| Formula | Space group | Theory | Volume of the conventional unit cell (Z = 4) [Å³] | Volume per atom [Å³] |
|---|---|---|---|---|
| IrGa2 | C2/m | r²SCAN | 185.4 | 15.45 |
| Ta2MoHg | Fm-3m | LDA | 272.8 | 17.05 |